DFT results

When Y3GaS [Cmcm] is calculated with r2SCAN+rVV10, the DOS at the Fermi level is 0.57 per eV per atom.
When Sr2AlOsO6 [Fm-3m] is calculated with r²SCAN, the DOS effective mass md* of the conduction band is 2.1 m0, the effective density of states in the conduction band at 300 K is 7.5e+19 cm^-3, the energy of the next same-spin conduction band above the lowest conduction band is 0.58 eV, the hole effective mass mp* is 1.6 m0, the valence-band density-of-states effective mass is 2.9 m0 and the effective density of states in the valence band at 300 K is 1.2e+20 cm^-3.
We ran r²SCAN on MgCo3Zn2 [P6/mmm] and found that its ρ_calc is 6.61 g cm⁻³, its decomposition energy (negative if stable) is 159 meV per atom, its energy of cohesion is 3.06 eV/atom and its DOS at EF is 0.55 per eV per atom.
When the interface between ErZn12 and 4H-SiC(000-1) is calculated with r²SCAN, the interface energy is 1.89 J m-2.